Computed values

Ca2Au5Zn5(012) slab (Pmmm) by DFT (r2SCAN) => work function Φ 3.5 eV
Sc4HfAg3(100) slab (P4/mmm), Ag (out of HfAg3) termination above 4 Sc by DFT (r2SCAN) => work function Φ 3.5 eV
Hf2VZn(110) slab (P4/mmm), 20.8 Å thin film by hybrid DFT (HSE06) (remark: doubtful: the result may owe much to the strain of another method's geometry) => work function Φ 3.9 eV
FeTaTe3(101) slab (P2_1/m), Te termination above Te and Ta by r2SCAN+rVV10 => work function Φ 5.0 eV
Ag3Al(001) slab (C2/c), 7.0 Å thin film by DFT (LDA) => work function Φ 5.0 eV
Sc3Ge2 (P4/mbm), (221) surface by DFT (r2SCAN) => work function Φ 3.7 eV
Hf3MoRu2 (P4/mmm), (110) surface, 6.8 Å film by DFT (PBEsol) => work function Φ 4.5 eV
Ba3GeO (I4/mcm), (101) surface, ending in half a plane of BaGe over Ba by r2SCAN+rVV10 => work function Φ 2.3 eV